1. Ti2NbWAl2 (I4mm): MACE-MPA-0 (machine-learned potential) heat of formation -0.26 eV per atom
2. Co₃Pt (P-6m2): DFT-PBEsol heat of formation 0.04 eV per atom
3. C₁₃H₉BrN₂ (P-1): r²SCAN+rVV10 heat of formation 0.11 eV per atom
4. CeK₄Te₈Y₃ (R-3m): r²SCAN+rVV10 heat of formation -1.66 eV per atom
5. Ag3Al2Si3BO12 (Cc): hybrid DFT (HSE06) heat of formation -2.29 eV per atom
6. C₁₂H₈CuN₂O₄ (Cc): r²SCAN+rVV10 heat of formation -0.26 eV per atom
7. C₂CrFrO₆ (R-3): r²SCAN+U heat of formation -1.89 eV per atom
8. C₄Hf₃Mo (Cmmm): MACE-MPA-0 (machine-learned potential) heat of formation -0.75 eV per atom
9. GaMg₂Zn₂ (Immm): DFT (r2SCAN) heat of formation -0.10 eV per atom
10. Au2Ag8InSn (Cm): DFT (r2SCAN) heat of formation -0.02 eV per atom
11. (Mg₀.₆₁₉Mn₀.₃₈₁)₂Si (Fm-3m), random solid solution: DFT (r2SCAN) heat of formation -0.13 eV per atom
12. Mn₂V₆W (C2/m): DFT (r2SCAN) heat of formation -0.06 eV per atom